First-principles data

formula & symmetry & method & remark & result \\
\hline
Cs3SbS4·H2O & P21/c & r2SCAN+rVV10 & - & E_above_hull 0.0 meV per atom; cohesive energy 3.39 eV atom⁻¹; density 3.60 g/cc; E_form (SOC) -1.119 eV atom⁻¹ \\
Pr3Fe5O12 garnet & - & r2SCAN+U & 4f levels left out & E_above_hull 9 meV per atom; density 5.80 g/cc; total magnetic moment without the 4f contribution 5 μB per formula unit \\
YbAgF4 & I4/mcm, #140 & r²SCAN & - & E_above_hull 0.0 meV per atom; cohesive energy 4.54 eV atom⁻¹; density 7.09 g/cc; E_form (SOC) -3.151 eV atom⁻¹ \\
RbAgTiBr6 & P312, #149 & r2SCAN+rVV10 & - & E_above_hull 77 meV per atom; cohesive energy 3.22 eV atom⁻¹; density 3.93 g/cc \\
AcPuPO2 & Cmcm, #63 & r²SCAN & - & E_above_hull 23 meV per atom; cohesive energy 6.00 eV atom⁻¹; density 9.15 g/cc; E_form (SOC) -2.863 eV atom⁻¹ \\
Cs2LiPS4 & Fddd & r2SCAN+rVV10 & - & E_above_hull 29 meV per atom; cohesive energy 3.57 eV atom⁻¹; density 3.07 g/cc \\
La3YV4O16 & C222, #21 & r²SCAN & - & E_above_hull 8 meV per atom; cohesive energy 6.62 eV atom⁻¹; density 4.54 g/cc \\
Ba4Fe3S6F4 & Pnma, #62 & r²SCAN & - & E_above_hull 1 meV per atom; cohesive energy 4.88 eV atom⁻¹; density 4.53 g/cc \\
TlCaSeI & R3m, #160 & r2SCAN+rVV10 & - & E_above_hull 79 meV per atom; cohesive energy 3.63 eV atom⁻¹; density 5.59 g/cc; E_form (SOC) -1.410 eV atom⁻¹ \\
Fr3K2AgSb2 & R-3m, #166 & r2SCAN+rVV10 & - & E_above_hull 0.0 meV per atom; density 5.45 g/cc; E_form (SOC) -0.525 eV atom⁻¹ \\
ordered K0.5Na0.5AgI2 & I222, #23 & r2SCAN+rVV10 & - & E_above_hull 66 meV per atom; cohesive energy 2.64 eV atom⁻¹; density 4.51 g/cc; E_form (SOC) -0.847 eV atom⁻¹ \\
BiSiSe3 & R-3, #148 & r2SCAN+rVV10 & - & E_above_hull 0.0 meV per atom; cohesive energy 3.57 eV atom⁻¹; density 5.75 g/cc; E_form (SOC) -0.423 eV atom⁻¹ \\
La2Fe2O3S2 & I4/mmm, #139 & r²SCAN & - & E_above_hull 30 meV per atom; cohesive energy 5.85 eV atom⁻¹; density 5.70 g/cc \\
CsAgAcBr5 & C2/c, #15 & r2SCAN+rVV10 & - & E_above_hull 112 meV per atom; cohesive energy 3.62 eV atom⁻¹; density 4.52 g/cc; E_form (SOC) -1.717 eV atom⁻¹ \\
NaAlTi3O8 & Cm & r²SCAN & - & E_above_hull 3 meV per atom; cohesive energy 6.37 eV atom⁻¹; density 3.82 g/cc \\
Sr6Rh5O15 & R32, #155 & r²SCAN & - & E_above_hull 0.0 meV per atom; cohesive energy 5.09 eV atom⁻¹; density 6.03 g/cc \\